compound & space group & theory & result \\
\hline
cubic antiperovskite Na₃OCl & - & r2SCAN & nearest-neighbour Na–O distance 2.23 angstrom; nearest-neighbour Na–Cl distance 3.16 angstrom \\
AgMgSr₄ & P2₁/m & r2SCAN & mean Sr Bader volume 29.6 Å³; mean Mg Bader volume 72.6 Å³; mean Ag Bader volume 56.8 Å³ \\